{"formula": "(H3O)ZnAsO4", "sg": "P1", "xc": "r2SCAN", "crystallographic density Dx [g/cc]": 3.38, "cohesive energy (E_coh) [eV per atom]": 3.81, "experiment": "(H3O)ZnAsO4 (koritnigite, P-1): density = 3.56 g/cm³ (calculated from X-ray cell)"}
{"formula": "BaSr2TeO6", "sg": "I-4", "xc": "r2SCAN", "crystallographic density Dx [g/cc]": 5.78, "cohesive energy (E_coh) [eV per atom]": 5.03}
{"formula": "molybdenum phosphide MoP2", "sg": "Cmc21", "xc": "r2SCAN", "crystallographic density Dx [g/cc]": 5.92, "energy above the lowest-energy combination of other phases [meV per atom]": -21, "cohesive energy (E_coh) [eV per atom]": 4.69, "electronic density of states at the Fermi level N(EF) [per eV per atom]": 0.17}
{"formula": "ScMo3C4", "sg": "Pm-3m", "xc": "PBE", "crystallographic density Dx [g/cc]": 7.43, "energy above the lowest-energy combination of other phases [meV per atom]": 150, "cohesive energy (E_coh) [eV per atom]": 6.91, "electronic density of states at the Fermi level N(EF) [per eV per atom]": 0.43}
{"formula": "NaSmSe2", "sg": "R3m", "xc": "r2SCAN+rVV10", "crystallographic density Dx [g/cc]": 5.10, "energy above the lowest-energy combination of other phases [meV per atom]": 51}
{"formula": "titanium niobium sulfide TiNbS6", "sg": "Pm", "xc": "r2SCAN+D4", "crystallographic density Dx [g/cc]": 3.64, "energy above the lowest-energy combination of other phases [meV per atom]": 7}
{"formula": "AgMo2O6", "sg": "P4/mmm", "xc": "r2SCAN", "crystallographic density Dx [g/cc]": 5.81, "cohesive energy (E_coh) [eV per atom]": 5.22, "electronic density of states at the Fermi level N(EF) [per eV per atom]": 0.17}
{"formula": "RuPo2", "sg": "Pnnm", "xc": "r2SCAN+rVV10", "crystallographic density Dx [g/cc]": 11.22, "energy above the lowest-energy combination of other phases [meV per atom]": -45, "cohesive energy (E_coh) [eV per atom]": 3.92}
{"formula": "V2CN", "sg": "P4/mmm", "case": "spin polarization neglected", "xc": "r2SCAN", "crystallographic density Dx [g/cc]": 6.07, "cohesive energy (E_coh) [eV per atom]": 6.28, "electronic density of states at the Fermi level N(EF) [per eV per atom]": 0.64}
{"formula": "intermetallic Cu3Cd2Sn", "sg": "P63/mmc", "xc": "r2SCAN", "crystallographic density Dx [g/cc]": 8.97, "electronic density of states at the Fermi level N(EF) [per eV per atom]": 0.22}
{"formula": "intermetallic VBeAl2", "sg": "P4/nmm", "xc": "PBE", "crystallographic density Dx [g/cc]": 3.59, "cohesive energy (E_coh) [eV per atom]": 4.13, "electronic density of states at the Fermi level N(EF) [per eV per atom]": 0.64}
{"formula": "GaGe2As3", "sg": "R3m", "xc": "r2SCAN+D4", "crystallographic density Dx [g/cc]": 5.33, "electronic density of states at the Fermi level N(EF) [per eV per atom]": 0.063}